With MS0, we obtain for Zn3HgS3Se (Amm2) a conventional cell volume (16 atoms) of 350.5 Å³ and a volume per atom of 21.90 Å³.

With PET-OMat-S (machine-learned potential), we obtain for Ti2Ag (I4/mmm) a volume of the unit cell (6 atoms) of 103.9 Å³.

Calculations on rhombohedral Cu3Rb2KP2 (R-3m, rhombohedral) with PBEsol yield a conventional cell volume (hexagonal axes, 24 atoms) of 583.4 Å³.

With PET-OMat-S (machine-learned potential), we obtain for cubic NiHfGe (F-43m, cubic) a unit cell volume (Z = 4) of 199.9 Å³ and a volume per atom of 16.66 Å³.

Calculations on cubic Cu3Ni (Fm-3m, cubic) with EAM (force field) yield a cell volume V of 198.3 Å³, a number of formula units Z of 4 and a volume per atom of 12.39 Å³.

Calculations on monoclinic ordered Ba0.5Sr0.5CeO3 (P2_1/m, monoclinic) with r²SCAN yield a unit cell volume of 331.6 Å³, a number of atoms in the cell of 20 and a volume per atom of 16.58 Å³.

Calculations on Ni7O8 (Cmmm) with r²SCAN+U yield a unit cell volume of 284.4 Å³ and a number of atoms in the cell of 30.

With r²SCAN, we obtain for tetragonal In3PTe2 (I4/mmm, tetragonal) (remark: doubtful: it relaxed to a cell whose proportions differ from the given one's by over 8%) a volume of the unit cell (Z = 2) of 333.3 Å³ and a volume per atom of 27.77 Å³.

With r²SCAN, we obtain for rhombohedral Tl2Pd3S2 (R-3m, rhombohedral) a unit-cell volume (hexagonal axes, Z = 3) of 424.4 Å³.

With PBEsol, we obtain for γ-vanadium dihydride a unit cell volume (12 atoms) of 72.24 Å³.

Calculations on monoclinic ThRb2F7 (C2/c, monoclinic) with r²SCAN yield a unit cell volume (40 atoms) of 672.0 Å³.

Calculations on monoclinic AlIn3P4 (Cm, monoclinic) with PBEsol yield a unit cell volume of 384.5 Å³ and a number of formula units Z of 2.